formula & symmetry & system & method & remark & result \\
\hline
Na3AgO2 & No. 72 & p-type carriers & r²SCAN + SOC & - & (PF/τ)_max (300 K, abs(S) ≥ 100 μV/K) 7.1 ×10¹⁰ W/(m K² s) \\
ZnScF5 & No. 15 & p-type carriers & r²SCAN + SOC & - & peak τ-scaled power factor σS²/τ at 300 K 11 ×10¹⁰ W/(m K² s); peak τ-scaled power factor σS²/τ at 600 K 15 ×10¹⁰ W/(m K² s); peak τ-scaled power factor σS²/τ at 900 K 15 ×10¹⁰ W/(m K² s) \\
AgIn2AsTe2 & No. 119 & p-type carriers & r²SCAN + SOC & The undoped crystal's own electrons and holes change the coefficient by 10 μV/K or more up to 10¹⁹ per cm³ at 300 K, up to 10¹⁹ at 600 K and up to 10²⁰ at 900 K, and the second set's often at heavier doping and lower temperature too. Those values, of which some even have their sign reversed, hang on the gap, and on giving electrons and holes the same relaxation time. r2SCAN usually makes a gap too narrow. HSE06 gives these bands a gap of 0.34 eV & (PF/τ)_max (300 K, abs(S) ≥ 100 μV/K) 6.0 ×10¹⁰ W/(m K² s); (PF/τ)_max (600 K, abs(S) ≥ 100 μV/K) 29 ×10¹⁰ W/(m K² s) \\
Hg3BeS4 & No. 121 & free carriers (electrons) & r²SCAN + SOC & The undoped crystal's own electrons and holes change the coefficient by 10 μV/K or more up to 10¹⁸ per cm³ at 900 K, and the second set's often at heavier doping and lower temperature too. Those values hang on the gap, and on giving electrons and holes the same relaxation time. r2SCAN usually makes a gap too narrow. HSE06 gives these bands a gap of 1.38 eV & peak τ-scaled power factor σS²/τ at 300 K 1.3 ×10¹⁰ W/(m K² s); peak τ-scaled power factor σS²/τ at 600 K 3.5 ×10¹⁰ W/(m K² s); peak τ-scaled power factor σS²/τ at 900 K 6.5 ×10¹⁰ W/(m K² s) \\
AgCuIn2Te4 & No. 121 & p-type carriers & HSE06 + SOC & - & peak τ-scaled power factor σS²/τ at 300 K 5.0 ×10¹⁰ W/(m K² s); peak τ-scaled power factor σS²/τ at 600 K 14 ×10¹⁰ W/(m K² s); peak τ-scaled power factor σS²/τ at 900 K 28 ×10¹⁰ W/(m K² s) \\
2H-PbI2 & P-3m1 & holes & HSE06 + SOC & - & (PF/τ)_max (300 K, abs(S) ≥ 100 μV/K) 16 ×10¹⁰ W/(m K² s) \\
Cu2CdGeSe3S & Cm & electrons & HSE06 + SOC & - & (PF/τ)_max (300 K, abs(S) ≥ 100 μV/K) 1.3 ×10¹⁰ W/(m K² s); (PF/τ)_max (600 K, abs(S) ≥ 100 μV/K) 3.6 ×10¹⁰ W/(m K² s); (PF/τ)_max (900 K, abs(S) ≥ 100 μV/K) 11 ×10¹⁰ W/(m K² s) \\
BaSb2O6 & P-31m & holes & r²SCAN + SOC & - & peak τ-scaled power factor σS²/τ at 300 K 28 ×10¹⁰ W/(m K² s); peak τ-scaled power factor σS²/τ at 600 K 31 ×10¹⁰ W/(m K² s); peak τ-scaled power factor σS²/τ at 900 K 30 ×10¹⁰ W/(m K² s) \\
α-lithia & - & p-type carriers & r²SCAN + SOC & - & peak τ-scaled power factor σS²/τ at 300 K 31 ×10¹⁰ W/(m K² s); peak τ-scaled power factor σS²/τ at 600 K 66 ×10¹⁰ W/(m K² s); peak τ-scaled power factor σS²/τ at 900 K 94 ×10¹⁰ W/(m K² s) \\
Mg2Nb2O7 & No. 2 & p-type carriers & HSE06 + SOC & - & peak τ-scaled power factor σS²/τ at 300 K 8.9 ×10¹⁰ W/(m K² s); peak τ-scaled power factor σS²/τ at 600 K 15 ×10¹⁰ W/(m K² s); peak τ-scaled power factor σS²/τ at 900 K 16 ×10¹⁰ W/(m K² s) \\
CsSmO2 & No. 194 & free carriers (electrons) & hybrid DFT (HSE06) & - & peak τ-scaled power factor σS²/τ at 300 K 11 ×10¹⁰ W/(m K² s); peak τ-scaled power factor σS²/τ at 600 K 32 ×10¹⁰ W/(m K² s); peak τ-scaled power factor σS²/τ at 900 K 57 ×10¹⁰ W/(m K² s) \\
β-HfB2O5 & - & free carriers (electrons) & HSE06 + SOC & - & peak τ-scaled power factor σS²/τ at 600 K 17 ×10¹⁰ W/(m K² s); peak τ-scaled power factor σS²/τ at 900 K 24 ×10¹⁰ W/(m K² s) \\
AlWO4 & No. 12 & free carriers (electrons) & r²SCAN+U + SOC & - & peak τ-scaled power factor σS²/τ at 300 K 15 ×10¹⁰ W/(m K² s); peak τ-scaled power factor σS²/τ at 600 K 26 ×10¹⁰ W/(m K² s); peak τ-scaled power factor σS²/τ at 900 K 31 ×10¹⁰ W/(m K² s) \\
NaCd4P3 & No. 166 & free carriers (electrons) & HSE06 + SOC & - & peak τ-scaled power factor σS²/τ at 300 K 1.6 ×10¹⁰ W/(m K² s); peak τ-scaled power factor σS²/τ at 600 K 12 ×10¹⁰ W/(m K² s); peak τ-scaled power factor σS²/τ at 900 K 35 ×10¹⁰ W/(m K² s) \\
ordered SnTe0.25S0.75 & No. 6 & p-type carriers & HSE06 + SOC & - & peak τ-scaled power factor σS²/τ at 300 K 6.1 ×10¹⁰ W/(m K² s); peak τ-scaled power factor σS²/τ at 600 K 12 ×10¹⁰ W/(m K² s); peak τ-scaled power factor σS²/τ at 900 K 17 ×10¹⁰ W/(m K² s) \\
MgSb4Se7 & No. 12 & p-type carriers & r²SCAN + SOC & The undoped crystal's own electrons and holes change the coefficient by 10 μV/K or more up to 10¹⁸ per cm³ at 600 K and up to 10¹⁹ at 900 K, and the second set's often at heavier doping and lower temperature too. Those values, of which some even have their sign reversed, hang on the gap, and on giving electrons and holes the same relaxation time. r2SCAN usually makes a gap too narrow. HSE06 gives these bands a gap of 0.57 eV & peak τ-scaled power factor σS²/τ at 300 K 24 ×10¹⁰ W/(m K² s); peak τ-scaled power factor σS²/τ at 600 K 40 ×10¹⁰ W/(m K² s); peak τ-scaled power factor σS²/τ at 900 K 43 ×10¹⁰ W/(m K² s) \\